With r2SCAN, we obtain for tetragonal Ga2Th [I41/amd] a plasma frequency of 1.82 eV, a rms Fermi velocity of 4.91 ×10⁵ m/s, a resistivity times mean free path of 78.1 ×10⁻¹⁶ Ω m², a lowest plasma frequency of 1.75 eV, a highest plasma frequency of 1.86 eV and a resistivity times mean free path along best axis of 75.3 ×10⁻¹⁶ Ω m².
With r2SCAN, we obtain for tetragonal Zr2HfScN [P4/mmm] a plasma frequency of 3.21 eV, a rms Fermi velocity of 2.92 ×10⁵ m/s, a resistivity times mean free path of 14.6 ×10⁻¹⁶ Ω m², a lowest plasma frequency of 2.89 eV, a highest plasma frequency of 3.35 eV and a resistivity times mean free path along best axis of 13.2 ×10⁻¹⁶ Ω m².